First-principles data

crystal, space group, theory, spin magnetisation [T]
Pt5Pd5Co2, "C2/m, no. 12", r²SCAN+SOC, 0.51
Mn2Co2Ni2InGa, P-4m2, r²SCAN+SOC, 1.18
Pt9CoMn2, "P4/mmm, no. 123", r²SCAN+SOC, 0.82
YCo4Sb2, P42/mnm, r²SCAN+SOC, 0.62
CrCaKBr6, "P-31c, no. 163", r²SCAN+SOC, 0.12
MnAgF4, "P21/c, no. 14", r²SCAN+SOC, 0.60
Fe2Si, "Pnma, no. 62", r²SCAN+SOC, 1.53
Nb2Co3Pt2, C2/m, r²SCAN+SOC, 0.33